formula & space group & system & theory & specific surface energy [J m-2] \\
\hline
Co2MnGe & Fm-3m & (331) surface & r²SCAN & 2.3 \\